{"formula": "monoclinic AgRhLa₂", "sg": "No. 11", "xc": "DFT (r2SCAN)", "permittivity at 633 nm (ε1)": 1.0, "permittivity at 633 nm (ε2)": 19}
{"formula": "rhombohedral GaMg₃Sr₂", "sg": "No. 166", "xc": "DFT (r2SCAN)", "permittivity at 633 nm (ε1)": -11, "permittivity at 633 nm (ε2)": 11}
{"formula": "monoclinic SnGa₃Ag", "sg": "No. 11", "xc": "DFT (r2SCAN)", "permittivity at 633 nm (ε1)": -29, "permittivity at 633 nm (ε2)": 25}
{"formula": "tetragonal BiInZr", "sg": "No. 139", "xc": "r²SCAN+rVV10", "permittivity at 633 nm (ε1)": 4.8, "permittivity at 633 nm (ε2)": 21}
{"formula": "orthorhombic Au₅CuLa₆", "sg": "No. 71", "xc": "DFT (r2SCAN)", "permittivity at 633 nm (ε1)": -4.3, "permittivity at 633 nm (ε2)": 19}
{"formula": "tetragonal Al₄MnCr", "sg": "No. 123", "xc": "DFT (r2SCAN)", "permittivity at 633 nm (ε1)": 10, "permittivity at 633 nm (ε2)": 19}
{"formula": "Th2Co2Au", "sg": "Cmmm", "xc": "DFT (r2SCAN)", "permittivity at 633 nm (ε1)": -2.8, "permittivity at 633 nm (ε2)": 28}
{"formula": "YMg2Pd4In", "sg": "R-3m", "xc": "DFT (r2SCAN)", "permittivity at 633 nm (ε1)": -7.8, "permittivity at 633 nm (ε2)": 13}
{"formula": "monoclinic Sn₂InSc₃", "sg": "No. 15", "xc": "DFT (r2SCAN)", "permittivity at 633 nm (ε1)": 2.8, "permittivity at 633 nm (ε2)": 23}
{"formula": "MgAu12Al6", "sg": "R-3", "xc": "DFT (r2SCAN)", "permittivity at 633 nm (ε1)": -14, "permittivity at 633 nm (ε2)": 19}
{"formula": "anti-Th3P4-type La₄Sb₃", "xc": "r²SCAN+rVV10", "permittivity at 633 nm (ε1)": 3.6, "permittivity at 633 nm (ε2)": 6.7}
{"formula": "orthorhombic Ru₂PrB₂", "sg": "No. 70", "xc": "DFT (r2SCAN)", "permittivity at 633 nm (ε1)": 6.5, "permittivity at 633 nm (ε2)": 24}
{"formula": "monoclinic ordered Ag₂Te₀.₅S₀.₅", "sg": "No. 15", "xc": "DFT (r2SCAN)", "permittivity at 633 nm (ε1)": 10, "permittivity at 633 nm (ε2)": 8.0}
{"formula": "orthorhombic NbMgSc₂", "sg": "No. 65", "xc": "DFT (r2SCAN)", "permittivity at 633 nm (ε1)": -4.0, "permittivity at 633 nm (ε2)": 19}
{"formula": "rhombohedral In₃Sr₄", "sg": "No. 148", "xc": "DFT (r2SCAN)", "permittivity at 633 nm (ε1)": -6.5, "permittivity at 633 nm (ε2)": 11}
{"formula": "orthorhombic AlMnP", "sg": "No. 62", "xc": "DFT (r2SCAN)", "permittivity at 633 nm (ε1)": 13, "permittivity at 633 nm (ε2)": 26}